Simulation summary

eta-AuSn₄ in Ccce, No. 68
functional: PBEsol
cell volume V (20 atoms): 495.9 Å³
volume per atom: 24.80 Å³

Sr₂NiTaO₆ in R3̄, No. 148
functional: r²SCAN+U
cell volume V (hexagonal axes): 726.0 Å³
number of formula units Z: 6

BN in P6₃/mmc, No. 194
functional: rVV10
cell volume V: 36.67 Å³
number of atoms in the cell: 4

Zn₂SiSe₄ in I4̄2d, No. 122
functional: r2SCAN
cell volume V (28 atoms): 653.0 Å³
volume per atom: 23.32 Å³